Calculated properties

compound; symmetry; system; theory; widening of HSE06's gap by G0W0 [eV]
rhombohedral In₃As₄F₉; R3̄m; start: HSE06; derived from G₀W₀@HSE06; 1.60